Calculated properties

Task: estimate the r²SCAN result for SnTiSr4O8 (C2/m).
Answer: unit cell volume 397.5 Å³ and number of atoms in the cell 28

Q: What does MS1 give for Bi4Mg5Ca (P-3m1)?
A: The unit cell volume (Z = 1) is 291.8 Å³ and the volume per atom is 29.18 Å³.

Task: estimate the PBE result for Ti3Pb2BaO9 (P3m1).
Answer: volume of the conventional unit cell 196.6 Å³ and number of formula units Z 1

Task: estimate the TPSS result for Ni3InN (Pm-3m).
Answer: conventional cell volume 57.06 Å³, number of formula units Z 1 and volume per atom 11.41 Å³

Q: What does r²SCAN give for Ni6GeSi (P4/mmm)?
A: The cell volume V is 85.60 Å³, the number of formula units Z is 1 and the volume per atom is 10.70 Å³.

Task: estimate the PBEsol result for Sr5SeS3Te (Cm).
Answer: cell volume V (20 atoms) 582.5 Å³

Task: estimate the TM result for SnHfPd6 (Fm-3m).
Answer: volume of the unit cell (32 atoms) 500.8 Å³

Q: What does r²SCAN give for zinc-blende SiGe (F-43m)?
A: The unit-cell volume is 171.6 Å³, the number of atoms in the cell is 8 and the volume per atom is 21.45 Å³.